DFT results

With r2SCAN+rVV10, we obtain for a self-trapped hole polaron in chalcopyrite In0.5Al0.5As (remark: no self-trapped carrier was found) a polaron stabilization energy of 0.00 eV.
Calculations on a self-trapped hole polaron in AcBi3S6 (space group P21/m, #11) with r2SCAN+rVV10 (remark: no self-trapped carrier was found) yield a polaron stabilization energy of 0.00 eV.
Calculations on a small electron polaron in FeSbSe (space group P21/c, #14) with r²SCAN (remark: no self-trapped carrier was found) yield a polaron stabilization energy of 0.00 eV.
With r2SCAN+rVV10, we obtain for a self-trapped hole polaron in MgGa2SnAs4 (space group I-42m, #121) (remark: no self-trapped carrier was found) a polaron stabilization energy of 0.00 eV.